{"compound": "La7Nb3W4O30", "space_group": "No. 2", "method": "r2SCAN", "calculated Kane energy of the transition across the least direct gap [eV]": 0.01}
{"compound": "CuIn2PSe2", "space_group": "No. 119", "method": "r2SCAN", "calculated Kane energy of the transition across the least direct gap [eV]": 3.24}
{"compound": "Cu2ZnSiSe4", "space_group": "Pmn21", "method": "r2SCAN+rVV10", "calculated Kane energy of the transition across the least direct gap [eV]": 1.31}